Simulation summary

Task: estimate the r2SCAN+rVV10 with HSE06 band edges result for a Pd(100) [Fm-3m] contact to Gd3NbO7(010) [Cmcm] (remark: this method failed a lab check: a barrier's change between two metals on one substrate; 4f levels left out).
Answer: Φ_Bn 2.23 eV and Φ_Bp 2.03 eV

Task: estimate the r2SCAN with HSE06 band edges result for Lu on Si(111).
Answer: Φ_Bn 0.31 eV and Φ_Bp 0.81 eV

Q: What does r2SCAN with HSE06 band edges give for a VPt/Cd2SeTe(110) Schottky contact (remark: this method failed its lab check)?
A: The Φ_Bn is -0.29 eV and the Φ_Bp is 1.39 eV.

Task: estimate the r2SCAN+rVV10 with HSE06 band edges result for Pm-3m NbIr3(110) on P63/mmc InSe(0001) (remark: this method failed a lab check: a barrier's change between two metals on one substrate).
Answer: Φ_Bn 0.12 eV and Φ_Bp 1.00 eV

Task: estimate the r2SCAN+rVV10 with HSE06 band edges result for a Mn2Au(001) [I4/mmm] contact to LuTaO4(11-1) [P2/c] (remark: this method failed a lab check: a barrier's change between two metals on one substrate).
Answer: Φ_Bn 1.22 eV and Φ_Bp 4.49 eV

Task: estimate the r2SCAN+rVV10 with HSE06 band edges result for a V(110) [Im-3m] contact to Cs2GeF6(110) [Fm-3m], coincidence cell 3 (remark: this method failed a lab check: a barrier's change between two metals on one substrate).
Answer: Φ_Bn 1.55 eV and Φ_Bp 7.25 eV

Q: What does r2SCAN with HSE06 band edges give for a NiSb2/InGaP2(001) Schottky contact (remark: this method failed its lab check)?
A: The Φ_Bn is 1.04 eV and the Φ_Bp is 0.70 eV.

Task: estimate the r2SCAN+rVV10 with HSE06 band edges result for a WC(10-10) [P-6m2] contact to In2O3(110) [Ia-3] (remark: this method failed a lab check: a barrier's change between two metals on one substrate).
Answer: Φ_Bn -0.30 eV and Φ_Bp 2.91 eV

Q: What does r2SCAN+rVV10 with HSE06 band edges give for P4/mmm CoPt(001) on F-43m AlSb(100) (remark: this method failed a lab check: a barrier's change between two metals on one substrate)?
A: The Φ_Bn is 1.18 eV and the Φ_Bp is 0.372 eV.

Task: estimate the r2SCAN with HSE06 band edges result for a V2Ga5/ZnO(10-10) Schottky contact (remark: this method failed its lab check).
Answer: Φ_Bn -0.38 eV and Φ_Bp 2.88 eV

Q: What does r2SCAN with HSE06 band edges give for an YIn/Si(001) Schottky contact (remark: this method failed its lab check)?
A: The Φ_Bn is 0.05 eV and the Φ_Bp is 1.07 eV.

Q: What does r2SCAN with HSE06 band edges give for a Cr/H-terminated diamond(111) Schottky contact (remark: this method failed its lab check)?
A: The Φ_Bn is 4.65 eV and the Φ_Bp is 0.64 eV.

Task: estimate the r2SCAN with HSE06 band edges result for an YSi/GaN(0001) Schottky contact (remark: this method failed its lab check).
Answer: Φ_Bn 0.78 eV and Φ_Bp 2.37 eV

Task: estimate the r2SCAN+rVV10 with HSE06 band edges result for a ScPt3(100) [Pm-3m] contact to GeS(100) [Pnma] (remark: this method failed a lab check: a barrier's change between two metals on one substrate).
Answer: Φ_Bn 0.87 eV and Φ_Bp 0.82 eV

Q: What does r2SCAN+rVV10 with HSE06 band edges give for Pnma Ni3B(010) on F-43m SiGe(110) (remark: this method failed a lab check: a barrier's change between two metals on one substrate)?
A: The Φ_Bn is 0.75 eV and the Φ_Bp is 0.26 eV.

Task: estimate the r2SCAN with HSE06 band edges result for Pt3In on Ga2AsP(110) (remark: this method failed its lab check).
Answer: Φ_Bn 1.11 eV and Φ_Bp 0.70 eV